Calculated properties

At the r2SCAN meta-GGA level, rhombohedral CaSiF6 (R-3, No. 148) shows an electron density of states mass of 0.59 m_e, an effective density of conduction states at 300 K of 1.1e+19 per cm³, a distance to the next conduction band of 1.45 eV, a hole mass of 45 m_e, a hole density of states mass of 50 m_e and an effective density of valence states at 300 K of 8.8e+21 per cm³.

According to r2SCAN meta-GGA, triclinic Cu6OF11 (P1, No. 1) has an electron density of states mass of 3.9 m_e, an effective density of conduction states at 300 K of 1.9e+20 per cm³, a distance to the next conduction band of its spin of 0.35 eV, a hole mass of 7.0 m_e, a hole density of states mass of 5.7 m_e and an effective density of valence states at 300 K of 3.4e+20 per cm³.

At the r2SCAN+rVV10 level, RbEuPSe4 (P21/m) shows an electron density of states mass of 1.2 m_e, an effective density of conduction states at 300 K of 3.1e+19 per cm³, a distance to the next conduction band of its spin of 0.30 eV, a hole density of states mass of 40 m_e, an effective density of valence states at 300 K of 6.5e+21 per cm³ and a distance to the next valence band of its spin of 0.00 eV.

According to r2SCAN meta-GGA, monoclinic K3NbOHF7 (C2/c, No. 15) has an electron density of states mass of 26 m_e, an effective density of conduction states at 300 K of 3.3e+21 per cm³, a distance to the next conduction band of 0.00 eV, a hole mass of 22 m_e, a hole density of states mass of 16 m_e and an effective density of valence states at 300 K of 1.6e+21 per cm³.

At the r2SCAN+rVV10 level, triclinic C8H8Cl2CuNO2 (P-1, No. 2) shows an electron density of states mass of 8.0 m_e, an effective density of conduction states at 300 K of 5.6e+20 per cm³, a distance to the next conduction band of 0.01 eV, a hole density of states mass of 19 m_e, an effective density of valence states at 300 K of 2.1e+21 per cm³ and a distance to the next valence band of 0.19 eV.

At the r2SCAN+rVV10 level, monoclinic PaIBr3 (C2/m, No. 12) shows an electron density of states mass of 15 m_e, an effective density of conduction states at 300 K of 1.5e+21 per cm³, a distance to the next conduction band of its spin of 0.06 eV, a hole density of states mass of 32 m_e, an effective density of valence states at 300 K of 4.4e+21 per cm³ and a distance to the next valence band of its spin of 1.45 eV.

At the r2SCAN+U level, rhombohedral molybdenum oxide (Mo2O3) (R-3c, No. 167) shows an electron density of states mass of 5.8 m_e, an effective density of conduction states at 300 K of 3.5e+20 per cm³, a distance to the next conduction band of its spin of 0.00 eV, a hole mass of 3.5 m_e, a hole density of states mass of 11 m_e and an effective density of valence states at 300 K of 9.3e+20 per cm³.

At the r2SCAN+U level, monoclinic silver manganese fluoride (Ag5Mn2F12) (C2/m, No. 12) shows an electron density of states mass of 7.1 m_e, an effective density of conduction states at 300 K of 4.7e+20 per cm³, a distance to the next conduction band of its spin of 0.29 eV, a distance to the conduction bottom of the other spin of 1.62 eV, a hole mass of 2.7 m_e and a hole density of states mass of 2.8 m_e.

According to r2SCAN+rVV10, triclinic C10H9N3 (P-1, No. 2) has an electron density of states mass of 5.2 m_e, an effective density of conduction states at 300 K of 3e+20 per cm³, a distance to the next conduction band of 0.12 eV, a hole mass of 9.7 m_e, a hole density of states mass of 7.1 m_e and an effective density of valence states at 300 K of 4.7e+20 per cm³.

At the r2SCAN meta-GGA level, Bi2InRhO6 (P21/c) shows an electron density of states mass of 1.2 m_e, an effective density of conduction states at 300 K of 3.3e+19 per cm³, a distance to the next conduction band of 0.00 eV, a hole mass of 3.2 m_e, a hole density of states mass of 9.1 m_e and an effective density of valence states at 300 K of 6.9e+20 per cm³.

At the r2SCAN+rVV10 level, triclinic C15H17Cl2NO2 (P-1, No. 2) shows an electron density of states mass of 13 m_e, an effective density of conduction states at 300 K of 1.2e+21 per cm³, a distance to the next conduction band of 0.03 eV, a hole mass of 7.8 m_e, a hole density of states mass of 9.2 m_e and an effective density of valence states at 300 K of 7e+20 per cm³.

At the r2SCAN+rVV10 level, monoclinic Nb2CsPS10 (Pc, No. 7) shows an electron density of states mass of 6.1 m_e, an effective density of conduction states at 300 K of 3.7e+20 per cm³, a distance to the next conduction band of 0.00 eV, a hole mass of 2.8 m_e, a hole density of states mass of 6.1 m_e and an effective density of valence states at 300 K of 3.8e+20 per cm³.